Calculated properties

[r2SCAN+rVV10] ScIrCoGe [#216]: cell volume V = 229.0 Å³, number of formula units Z = 4, volume per atom = 14.31 Å³